DFT results

crystal, space group, system, method, effective mass of electrons [m_e]
AlGaSe3, Pmm2, 1 + 1 superlattice, r2SCAN+D4, 0.22